Computed values

At the r2SCAN+rVV10 with HSE06 band edges level, Rb₂Se(111) deposited on hexagonal MoS₂(0001) shows a valence band offset of Rb₂Se with respect to MoS₂ of 0.877 eV and a conduction band offset of Rb₂Se with respect to MoS₂ of 2.06 eV.